Compound, Space group, Functional, Result
Pd2MgK2, #2, DFT-r2SCAN, volume of the conventional unit cell (Z = 6) 1204 Å³
IrHf2Ge2, #127, MACE-MPA-0 (machine-learned potential), volume of the conventional unit cell 172.2 Å³; number of atoms in the cell 10
Al2YLaO6, #123, DFT-PBEsol, volume of the conventional unit cell (Z = 1) 104.0 Å³
Ac4N2O2BrCl, #8, DFT-r2SCAN, volume of the conventional unit cell (20 atoms) 482.0 Å³
CoRuAgCu, Pmm2, DFT-PBEsol, volume of the conventional unit cell 52.52 Å³; number of formula units Z 1; volume per atom 13.13 Å³
Lu2Si2O7 (lutetium pyrosilicate), #14, r²SCAN+rVV10, volume of the conventional unit cell 270.6 Å³; number of formula units Z 2
rutile SnO2, P42/mnm, DFT-PBEsol, volume of the conventional unit cell 76.50 Å³; number of atoms in the cell 6; volume per atom 12.75 Å³
DyMnGa, P-62m, DFT-r2SCAN, volume of the conventional unit cell 183.2 Å³; number of formula units Z 3
MoCsO3, #11, BLYP, volume of the conventional unit cell 262.8 Å³; number of atoms in the cell 10
AuIrCa, #74, DFT-HSE06, volume of the conventional unit cell (Z = 4) 232.4 Å³; volume per atom 19.37 Å³
BaNb2O6 (barium metaniobate), #55, PET-OMat-S+D3(BJ) (machine-learned potential), volume of the conventional unit cell (Z = 2) 256.7 Å³
Ca2GeTeO7, #74, DFT-HSE06, volume of the conventional unit cell (Z = 4) 515.2 Å³
Al2K2Si3O10, #43, DFT-r2SCAN, volume of the conventional unit cell 2074 Å³; number of atoms in the cell 136
Hf3TeS2H3Br3, #8, r²SCAN+D3(BJ), volume of the conventional unit cell 459.4 Å³; number of formula units Z 2
ZnCo2Pa, #225, DFT-r2SCAN, volume of the conventional unit cell (Z = 4) 248.2 Å³
Cs2CdGeO4, I-4, DFT-r2SCAN, volume of the conventional unit cell 314.9 Å³; number of atoms in the cell 16
EuOHCl, #186, DFT-PBE, volume of the conventional unit cell 153.5 Å³; number of formula units Z 2
CrB-type GaSc, -, DFT-r2SCAN, volume of the conventional unit cell 159.4 Å³; number of atoms in the cell 8
Pb2CsS2F, #44, DFT-r2SCAN, volume of the conventional unit cell 334.3 Å³; number of atoms in the cell 12
SiB2O5, #155, r²SCAN+rVV10, "volume of the conventional unit cell (hexagonal axes, Z = 9) 1037 Å³"
Al3CoV4Ti2, #166, DFT-PBEsol, "volume of the conventional unit cell (hexagonal axes, 30 atoms) 410.1 Å³"
B4PAs2Sb, R3m, DFT-PBEsol, "volume of the conventional unit cell (hexagonal axes, 24 atoms) 337.8 Å³; volume per atom 14.08 Å³"
Nb2SrBaO6, #225, DFT-PBE, volume of the conventional unit cell 549.4 Å³; number of atoms in the cell 40
hexagonal close-packed tin, -, DFT-PBEsol, volume of the conventional unit cell 52.01 Å³; number of atoms in the cell 2; volume per atom 26.01 Å³